First-principles data

We ran PBEsol+DMFT on FeRhSe2 in P-4m2 and found that its largest screened d-shell local moment in the paramagnetic phase is 0.463 Bohr magnetons, its maximum instantaneous local moment of a d shell is 1.960 Bohr magnetons and its effective mass enhancement is 1.409. We ran r²SCAN with HSE06 band edges on a V<sub>S</sub> center in 6H-zinc(II) sulfide in P6<sub>3</sub>mc (site 2b at 1/3 2/3 0.29) and found that its PL FWHM (300 K, hole capture, initial charge +1) is 0.58 eV. We ran r²SCAN on monoclinic LiIr(SO<sub>4</sub>)<sub>2</sub> in C2/m and found that its principal component of the electric field gradient at the lithium site is -0.131 ×10²¹ V/m², its Li quadrupolar coupling constant C<sub>Q</sub> (absolute value) is 0.127 MHz, its position of the highest-frequency peak in the lithium NQR spectrum is 0.063 MHz, its principal component of the electric field gradient at the sulfur site is -3.18 ×10²¹ V/m² and its S quadrupolar asymmetry parameter η<sub>Q</sub> is 0.24. When cubic Sr<sub>3</sub>ZnN in Pm-3m is calculated with r²SCAN+rVV10, the shear modulus is 33.1 GPa, the elastic modulus is 78.2 GPa, the Poisson ratio is 0.18, the mass density is 4.00 g/cm^3, the modulus of hydrostatic compression is 40.6 GPa and the universal anisotropy factor A<sub>U</sub> is 0.02. We ran GFN1-xTB (tight binding) on Ge3Si4C3 in Cm (at 16 GPa) and found that its mean atomic volume is 13.5 Å³/atom. We ran HSE06+SOC on TaSiAs in P4/nmm and found that its undoped Seebeck coefficient at room temperature in the density-of-states scattering model is -2 uV/K, its undoped Seebeck coefficient at 600 K in the density-of-states scattering model is -6 uV/K and its undoped Seebeck coefficient at 900 K in the density-of-states scattering model is -5 uV/K. When monoclinic Ag<sub>2</sub>ZnAl<sub>2</sub> in C2/c is calculated with r²SCAN, the elastic tensor component C<sub>11</sub> is 104 GPa, the elastic tensor component C<sub>12</sub> is 79.9 GPa, the elastic tensor component C<sub>13</sub> is 81.6 GPa, the elastic tensor component C<sub>22</sub> is 176 GPa, the elastic tensor component C<sub>23</sub> is 70.0 GPa and the elastic tensor component C<sub>33</sub> is 169 GPa. We ran r²SCAN+U on PuVF6 in C2/m and found that its energy above the convex hull is 94 meV atom⁻¹ and its mass density is 4.79 g/cm^3. We ran r²SCAN on tetragonal NiRuIrPt in P4mm and found that its Ni quadrupolar asymmetry parameter η<sub>Q</sub> is 0.00, its Ni quadrupolar coupling constant C<sub>Q</sub> (absolute value) is 3.80 MHz, its position of the highest-frequency peak in the nickel NQR spectrum is 1.90 MHz, its principal component of the electric field gradient at the ruthenium site is -1.20 ×10²¹ V/m² and its Ru quadrupolar asymmetry parameter η<sub>Q</sub> is 0.00. We ran HSE06+D3(BJ) on triclinic HgHCl in P1 and found that its mean atomic volume is 22.6 Å³/atom. When tetragonal Cs<sub>2</sub>ZnSiTe<sub>4</sub> in I-42m is calculated with LDA+SOC, the calculated band gap E<sub>g</sub> is 0.92 eV. We ran r²SCAN on monoclinic La<sub>4</sub>Rh<sub>2</sub>In<sub>5</sub> in P2/m and found that its real permittivity ε′ at 633 nm is -6.1 and its imaginary part of the dielectric function at 633 nm is 17. We ran HSE06+SOC on holes in tetragonal Mg<sub>2</sub>SnSiP<sub>4</sub> in I-4 and found that its Seebeck coefficient S at T = 600 K and doping concentration 1e+18 cm⁻³ is 703 uV/K, its Seebeck coefficient S at T = 600 K and doping concentration 1e+19 cm⁻³ is 505 uV/K, its Seebeck coefficient S at T = 600 K and doping concentration 1e+20 cm⁻³ is 312 uV/K and its Seebeck coefficient S at T = 600 K and doping concentration 1e+21 cm⁻³ is 145 uV/K. We ran GGA-PBEsol on SrAu3Pb in P4/nmm and found that its formation enthalpy is -0.33 eV/atom. When monoclinic C<sub>3</sub>H<sub>2</sub>F<sub>3</sub>N<sub>3</sub>S in P2<sub>1</sub>/c is calculated with r²SCAN+rVV10 shifted to the HSE06 gap, the static refractive index n(0) is 1.71, the optical dielectric constant is 2.93, the refractive index n (λ = 589 nm) is 1.75, the long-wavelength Δn is 0.224, the birefringence at 589 nm is 0.235 and the reciprocal dispersive power is 23. We ran r²SCAN on hexagonal Tb<sub>2</sub>Mn<sub>3</sub>Cu<sub>9</sub>P<sub>7</sub> in P-6 and found that its imaginary dielectric function ε<sub>2</sub> (interband only) at 3 eV is 15 and its imaginary dielectric function ε<sub>2</sub> (interband only) at 5 eV is 8.5.